Simulation summary

Calculations on Br$_2$Cl$_2$CsMgRb (Pnma) with r2SCAN meta-GGA yield a net magnetic moment μ of 0.00 Bohr magnetons per atom. With r2SCAN meta-GGA, we obtain for As$_2$PdRb$_2$ (Cmcm) a net magnetic moment μ of 0.00 Bohr magnetons per atom. With DFT (PBE), we obtain for RbEuCl3 (Pnma) a net magnetic moment μ of 1.40 Bohr magnetons per atom. With r²SCAN+rVV10, we obtain for MgNi$_2$Rb$_2$Se$_4$ (Fmmm) a net magnetic moment μ of 0.00 Bohr magnetons per atom. With r2SCAN meta-GGA, we obtain for Mn$_2$O$_6$Ru (P4$_2$/mnm) a net magnetic moment μ of 0.44 Bohr magnetons per atom. Calculations on BP$_2$Rb$_3$ (C2/c) with r²SCAN+rVV10 yield a net magnetic moment μ of 0.00 Bohr magnetons per atom. Calculations on BiMg$_7$ (P-6m2) with r2SCAN meta-GGA yield a net magnetic moment μ of 0.00 Bohr magnetons per atom. With DFT (PBE), we obtain for GaNb$_6$Rh (Pm-3) a net magnetic moment μ of 0.00 Bohr magnetons per atom. With r²SCAN+rVV10, we obtain for cesium lead trichloride (R-3c) a net magnetic moment μ of 0.00 Bohr magnetons per atom. Calculations on Dion–Jacobson Ba$_2$CsO$_{10}$Ta$_3$ with HSE06 hybrid DFT yield a net magnetic moment μ of 0.00 Bohr magnetons per atom. With r²SCAN+D4, we obtain for Cl$_6$O$_7$S$_4$ (C2) a net magnetic moment μ of 0.00 Bohr magnetons per atom. With r2SCAN meta-GGA, we obtain for F$_7$GeLu (P6$_3$/m) a net magnetic moment μ of 0.00 Bohr magnetons per atom. With r²SCAN+rVV10, we obtain for FNaO$_3$U (R3m) a net magnetic moment μ of 0.00 Bohr magnetons per atom. Calculations on Bi$_2$CrNiO$_6$ (R3) with r²SCAN+U yield a net magnetic moment μ of 0.40 Bohr magnetons per atom. Calculations on Ba$_2$CoO$_6$Si (P2$_1$) with r²SCAN+U yield a net magnetic moment μ of 0.00 Bohr magnetons per atom. Calculations on Ni$_2$Ti$_3$ (P-3m1) (at the lattice parameters of Al$_3$Ni$_2$) with DFT (PBEsol) yield a net magnetic moment μ of 0.24 Bohr magnetons per atom. With r²SCAN+rVV10, we obtain for BeCN$_2$ (Cc) a net magnetic moment μ of 0.00 Bohr magnetons per atom. Calculations on LaNTeZn (Pna2$_1$) with r2SCAN meta-GGA yield a net magnetic moment μ of 0.00 Bohr magnetons per atom. With r²SCAN+rVV10, we obtain for Co3O4 (P2/m) a net magnetic moment μ of 0.00 Bohr magnetons per atom. Calculations on tricesium hexafluoroaluminate (Fm-3m) with DFT (PBE) yield a net magnetic moment μ of 0.00 Bohr magnetons per atom. Calculations on ordered Cs$_{0.5}$Na$_{0.5}$Se (R-3m) with r2SCAN meta-GGA yield a net magnetic moment μ of 0.00 Bohr magnetons per atom. With DFT (PBE), we obtain for MgNi3O4 (R-3m) (at 6 GPa) a net magnetic moment μ of 0.00 Bohr magnetons per atom. With DFT (PBE), we obtain for Cu3Au-type Mn$_3$Pt a net magnetic moment μ of 0.36 Bohr magnetons per atom. Calculations on As$_2$Ca$_3$H$_4$Zn$_2$ (I4/mmm) with r2SCAN meta-GGA yield a net magnetic moment μ of 0.00 Bohr magnetons per atom.